formula & symmetry & method & result \\
\hline
Mg3GaC & Pm-3m & r²SCAN & density 3.065 g/cm³; mean distance to the nearest neighbour 2.369 Å; lattice constant a 4.376 Å; mean distance from the C site to its 6 nearest neighbours 2.188 Å \\
In$_{3}$Ga$_{3}$Bi & #148 & r²SCAN & resistivity times mean free path along worst axis 13.8 ×10⁻¹⁶ Ω m² \\